Simulation summary

MgAl2Se4 on Bi2Se3 | r2SCAN+rVV10 (remark: unreliable, as it has next to no gap) | E_b 12.43 meV/Å² | interlayer spacing 3.514 Å
amorphous 73Nb2O5–27Bi2O3 (mol%) | r2SCAN+rVV10 (remark: a learned potential made the glass; this method failed its lab check; its conductivities tend to be low) | thermal conductivity at 300 K from Allen-Feldman theory 0.657 W/(m K) | D_th at 300 K 0.318 mm²/s
amorphous Hf85Zr9Sc6 oxynitride with 50% N | r2SCAN+rVV10 (remark: a learned potential made the glass) | harmonic vibrational heat capacity per unit mass at 100 K 0.113 kJ/(kg K) | harmonic vibrational heat capacity per unit mass at 150 K 0.165 kJ/(kg K) | harmonic vibrational heat capacity per unit mass at 200 K 0.207 kJ/(kg K) | harmonic vibrational heat capacity per unit mass at 250 K 0.238 kJ/(kg K) | harmonic vibrational heat capacity per unit mass at 300 K 0.261 kJ/(kg K) | harmonic vibrational heat capacity per unit mass at 400 K 0.291 kJ/(kg K)
NiMnTe4 (P2/m) | r2SCAN+rVV10 | average volume per atom 24.5 Å^3/atom